formula & symmetry & method & remark & excess enthalpy over a mechanical mixture of I-42d Hg2SSe and I-42d Zn2SSe [meV/atom] \\
\hline
ZnHgSSe & Cc, #9 & HSE & doubtful: it includes the strain energy of another functional's geometry & 6.012 \\